Calculated properties

InCa2Si2 [Cmmm, #65] / r²SCAN / formation energy relative to the convex hull: 51 meV/atom / cohesive energy Ec: 3.68 eV atom⁻¹ / density of states at the Fermi level: 0.35 per eV per atom / bare electronic specific heat coefficient γ: 4.10 mJ/(mol K²) / mass density: 3.48 g/cm^3
PdAg6Au [P4/mmm] / r²SCAN / formation energy relative to the convex hull: 0.0 meV/atom / cohesive energy Ec: 3.16 eV atom⁻¹ / density of states at the Fermi level: 0.20 per eV per atom / bare electronic specific heat coefficient γ: 3.76 mJ/(mol K²) / mass density: 11.65 g/cm^3 / ΔEf with SOC: -0.069 eV atom⁻¹
GaBaAs [C2/m, #12] / r²SCAN+rVV10 / formation energy relative to the convex hull: 55 meV/atom / cohesive energy Ec: 3.72 eV atom⁻¹ / density of states at the Fermi level: 0.16 per eV per atom / bare electronic specific heat coefficient γ: 1.17 mJ/(mol K²) / mass density: 5.52 g/cm^3
Ga3In3PtGe2 [P-62m, #189] / r²SCAN / formation energy relative to the convex hull: 123 meV/atom / cohesive energy Ec: 3.33 eV atom⁻¹ / density of states at the Fermi level: 0.39 per eV per atom / bare electronic specific heat coefficient γ: 8.28 mJ/(mol K²) / mass density: 8.27 g/cm^3 / ΔEf with SOC: -0.085 eV atom⁻¹
InPtLa3 [C2/m, #12] / r²SCAN / formation energy relative to the convex hull: 70 meV/atom / cohesive energy Ec: 4.73 eV atom⁻¹ / density of states at the Fermi level: 0.82 per eV per atom / bare electronic specific heat coefficient γ: 9.70 mJ/(mol K²) / mass density: 7.46 g/cm^3 / ΔEf with SOC: -0.747 eV atom⁻¹
Ti5Ge3 [I4/mcm] / r²SCAN / formation energy relative to the convex hull: 66 meV/atom / cohesive energy Ec: 5.07 eV atom⁻¹ / density of states at the Fermi level: 0.71 per eV per atom / bare electronic specific heat coefficient γ: 13.36 mJ/(mol K²) / mass density: 5.90 g/cm^3
Pt3MgSr2Si4 [P-4m2, #115] / r²SCAN / formation energy relative to the convex hull: 61 meV/atom / cohesive energy Ec: 4.94 eV atom⁻¹ / density of states at the Fermi level: 0.38 per eV per atom / bare electronic specific heat coefficient γ: 9.1 mJ/(mol K²) / mass density: 7.87 g/cm^3 / ΔEf with SOC: -0.830 eV atom⁻¹
Ni2RhTe2 [P21/m] / r²SCAN / formation energy relative to the convex hull: 87 meV/atom / cohesive energy Ec: 4.06 eV atom⁻¹ / density of states at the Fermi level: 0.47 per eV per atom / bare electronic specific heat coefficient γ: 5.55 mJ/(mol K²) / mass density: 8.74 g/cm^3 / ΔEf with SOC: -0.194 eV atom⁻¹